DFT results

When Fr2RhF5 (space group P4/mmm) is calculated with rMS-RPBEl, the conventional cell volume (Z = 1) is 204.2 Å³.
We ran DFT (PBEsol) on C1 N5 Nb4 Ti2 (space group P3m1) and found that its conventional cell volume (Z = 1) is 125.1 Å³.
When Mn3Fe2Co3 (space group Pmm2) is calculated with DFT (PBEsol) (remark: doubtful), the conventional cell volume is 81.12 Å³, the number of atoms in the cell is 8 and the volume per atom is 10.14 Å³.
When ordered MgSn0.5Si0.5O3 (space group R3) is calculated with rigid-ion Morse (force field), the conventional cell volume (hexagonal axes, 30 atoms) is 309.5 Å³ and the volume per atom is 10.32 Å³.
We ran r2SCAN+rVV10 on Ba1 O3 Sn1 (space group C2/m) and found that its conventional cell volume is 329.1 Å³ and its number of formula units Z is 4.
When rock-salt ZrN (space group Fm-3m) is calculated with CHGNet 0.3.0 (machine-learned potential), the conventional cell volume (Z = 4) is 98.27 Å³.
We ran DFT (PBEsol) on GeSiC (space group P3m1) and found that its conventional cell volume (Z = 2) is 83.03 Å³.
We ran PET-MAD-S 1.6 (machine-learned potential) on ordered Hf1.5Zr0.5MoSi2 (space group Amm2) and found that its conventional cell volume (20 atoms) is 333.0 Å³.
We ran SevenNet-0 (machine-learned potential) on O6 Ru1 Sr2 Ti1 (space group I4/m) and found that its conventional cell volume (Z = 2) is 247.3 Å³.
When B2 La1 Rh2 (space group I4/mmm) is calculated with DFT (r2SCAN), the conventional cell volume (10 atoms) is 153.5 Å³ and the volume per atom is 15.35 Å³.
When Bi1 Cd1 Li1 (space group F-43m) is calculated with DFT (PBEsol), the conventional cell volume is 313.1 Å³, the number of atoms in the cell is 12 and the volume per atom is 26.10 Å³.
When Ir2 Nd1 (space group Fd-3m) is calculated with revPBE, the conventional cell volume is 460.8 Å³ and the number of atoms in the cell is 24.
We ran hybrid DFT (HSE06) on LaGaO3 (space group Pm-3m) and found that its conventional cell volume is 58.11 Å³ and its number of atoms in the cell is 5.
We ran DFT (r2SCAN) on Li1 Nb2 O4 (space group Pmma) and found that its conventional cell volume is 156.9 Å³ and its number of formula units Z is 2.
When HfNb6N7 (space group R-3m) is calculated with DFT (PBEsol), the conventional cell volume (hexagonal axes) is 445.4 Å³ and the number of formula units Z is 3.
We ran DFT (r2SCAN) on F4 Pa1 (space group P213) and found that its conventional cell volume is 304.2 Å³, its number of formula units Z is 4 and its volume per atom is 15.21 Å³.